Simulation summary

- rhombohedral PbCo2As2O8 (R-3): HSE06 largest sphere-integrated Co moment magnitude 2.63 Bohr magnetons
- triclinic WCuO4 (P-1): r²SCAN maximum phonon frequency 1015 cm⁻¹, highest zone-centre LO frequency 1012 cm⁻¹, centroid of the phonon DOS 385 cm⁻¹, Debye temperature θ_D from the average phonon frequency 738 K, largest phonon band gap 78 cm⁻¹, zero-point energy (ZPE) 71.6 meV per atom
- Co2PdNi2 (C2/m): PBEsol+SOC density of states within about 0.2 eV of the Fermi energy 1.152 states/eV per atom, maximum site-projected spin moment 1.742 Bohr magnetons, largest single-atom μ_orb (magnitude) 0.080 Bohr magnetons
- tetragonal In5NiCa (P4/mmm): r²SCAN size of the Ni NMR quadrupolar coupling C_Q 3.26 MHz, highest Ni NQR frequency 1.63 MHz
- triclinic W2SnMnLi4O12 (P1): r2SCAN+U shifted to the HSE06 gap refractive index in the long-wavelength limit 2.26, clamped-ion dielectric permittivity ε(∞) 5.10, refractive index n (λ = 589 nm) 2.38, long-wavelength refractive-index anisotropy 0.024, Δn at 589 nm 0.039, Abbe coefficient 13
- C2/m AlNbO4(001) on Fm-3m SrO(100): r2SCAN+rVV10 interface separation energy 0.85 J m-2, minimum distance across the interface d_min 1.89 Å, interfacial dipole 2.28 eV
- FrMnSe2 (C2/c): r2SCAN+rVV10 energy above the ground-state hull 55 meV per atom, density ρ 5.42 g/cm^3, heat of formation with spin-orbit effects included -1.049 eV/atom
- tetragonal AlHfC2 (P4/mmm): HSE06 ΔE_f 0.0 eV/atom
- orthorhombic Ga2CaSe4 (Fddd), substitutional vanadium impurity at the gallium site, 32h site at (0.08, 0.3, 0.25), under the most favorable growth conditions for the defect: r2SCAN with HSE06 band edges defect formation energy with E_F halfway between the VBM and CBM 0.79 eV
- orthorhombic Al2Ge2O7 (Fdd2): r²SCAN ΔE_f -2.4 eV/atom
- EuAl2Se2S2 (Cccm): r2SCAN+rVV10 Al–S nearest-neighbor distance 2.25 Å, Al–Se nearest-neighbor distance 2.40 Å, Eu–S nearest-neighbor distance 3.14 Å
- monoclinic CuLaRbO3 (C2/m): r2SCAN+U highest spin moment in any atom-centred sphere 0.53 Bohr magnetons